DFT results

self-consistent phonons (a learned potential corrected by r2SCAN+U, on DFT's structure as the potential relaxed it when warm) run on K2TiW3O12 [Pn-3m], temperature: 600 finished: static ω_min in the supercell (SCPH, 600 K, r2SCAN+U-corrected MLIP) = 28 1/cm, lowest cell-doubling phonon frequency in the static limit (SCPH, 600 K, r2SCAN+U-corrected MLIP) = 28 1/cm, SCPH-renormalized static frequency of the softest optical phonon at q = 0 and T = 600 K in an ML potential corrected to r2SCAN+U = 28 1/cm, lowest optical phonon frequency at Γ in the static limit, provided the mode is polar (SCPH, 600 K, r2SCAN+U-corrected MLIP) = 28 1/cm, SCPH anharmonicity parameter σ at T = 600 K with an r2SCAN+U-corrected interatomic potential = 0.54, SCPH crystal volume at T = 600 K (r2SCAN+U-corrected ML potential) = 12.99 Å3/atom